Calculated properties

crystal  space group  theory  result
Mg2AgSn  P21/m  r2SCAN  4d-projected local density of states at the Fermi level per eV per silver atom 0.037; 5s-projected local density of states at the Fermi level per eV per tin atom 0.025; 5p-projected local density of states at the Fermi level per eV per tin atom 0.55
Al5 Ta1  P6322  r2SCAN  5d-projected local density of states at the Fermi level per eV per tantalum atom 1.52; 3p-projected local density of states at the Fermi level per eV per aluminum atom 0.22
Fe1 Mo1 V4  P4/mmm  r2SCAN  3d-projected local density of states at the Fermi level per eV per vanadium atom 0.61; 4d-projected local density of states at the Fermi level per eV per molybdenum atom 0.39; 3d-projected local density of states at the Fermi level per eV per iron atom 0.20
Mg2CrH6  Fm-3m  r2SCAN  3d-projected local density of states at the Fermi level per eV per chromium atom 1.23; 1s-projected local density of states at the Fermi level per eV per hydrogen atom 0.018
Au4 Sc2 Y1 Zn1  R-3m  r2SCAN  4d-projected local density of states at the Fermi level per eV per yttrium atom 0.48; 3d-projected local density of states at the Fermi level per eV per scandium atom 0.75; 5d-projected local density of states at the Fermi level per eV per gold atom 0.058; 3d-projected local density of states at the Fermi level per eV per zinc atom 0.005
Pt1 Y8  P-62m  r2SCAN  4d-projected local density of states at the Fermi level per eV per yttrium atom 0.90; 5d-projected local density of states at the Fermi level per eV per platinum atom 0.082
Te8 V5  P-3m1  r²SCAN+rVV10  3d-projected local density of states at the Fermi level per eV per vanadium atom 1.34; 5s-projected local density of states at the Fermi level per eV per tellurium atom 0.012; 5p-projected local density of states at the Fermi level per eV per tellurium atom 0.23
Cu2 Ga1 Pd3  Cmmm  r2SCAN  4d-projected local density of states at the Fermi level per eV per palladium atom 0.18; 3d-projected local density of states at the Fermi level per eV per copper atom 0.13; 4s-projected local density of states at the Fermi level per eV per gallium atom 0.049; 4p-projected local density of states at the Fermi level per eV per gallium atom 0.35